* monoclinic Bi2 Cr1 S6 Sb1 [P2_1/m]: r2SCAN+rVV10 volume 23.4 Å³ per atom